tetragonal K3CdH5 (I4/mcm, tetragonal); r2SCAN; hole conductivity effective mass (directional harmonic mean): 2.453 m_0
orthorhombic Cd8SeTe7 (Pmm2, orthorhombic), on the lattice of Hg8SeTe7; r2SCAN; hole conductivity effective mass (directional harmonic mean): 0.239 m_0